First-principles data

DFT (r2SCAN) run on monoclinic ZrO2 (P21/c), La on Zr's site next to Mg on Zr's site (remark: the host may rearrange around La_Zr–Mg_Zr(+1); a lower state of La_Zr–Mg_Zr(+1) may be missing; the host may rearrange around La_Zr–Mg_Zr(0)) finished: transition level ε(0/+) measured from the VBM = 0.08 eV
DFT (r2SCAN) run on AlMn2Si (I4/mmm) finished: largest atomic magnetic moment = 2.98 Bohr magnetons, magnetisation μ_0M = 0.00 T, abs(P(E_F)) = 0.00 %, energy by which FM order is favored over the best competing order = -52.2 meV per magnetic atom
r²SCAN+rVV10 shifted to the HSE06 gap run on As3Ga4Sb (P-43m) finished: direct contribution to the absorption coefficient at 589 nm = 6.1 per μm, ideal solar cell efficiency for a 0.5 μm thick absorber with direct absorption only = 24.9 %
hybrid DFT (HSE06) run on AgIn0.75Ga0.25Te2 (I-42d), random mixed crystal finished: calculated fundamental gap including spin–orbit effects = 0.85 eV, calculated bowing parameter b of the energy gap = 0.11 eV
DFT (r2SCAN) run on wurtzite cadmium sulfide, strained +0.75% in shear between [0001] and [1-100] finished: strain energy per atom = 0.059 meV atom⁻¹, τ = 0.110 GPa
the study of adsorption in HSE06+D4 (starting from r²SCAN's structures) run on Ti3SiN2 (P63/mmc), (10-10) surface finished: H adsorption energy (HSE06+D4) = -0.23 eV, HSE06-D4 adsorption energy of OH = -1.33 eV, HSE06+D4 adsorption energy difference ΔE_H* − ΔE_OH* = 1.10 eV
r²SCAN+rVV10 run on P-3m1 SnS2 (0001) with a F-43m ZnS (111)B overlayer, lattice match 2 finished: interface dipole = -0.0121 eV
hybrid DFT (HSE06) run on IrLa6O12 (R-3) finished: calculated band-gap energy = 2.34 eV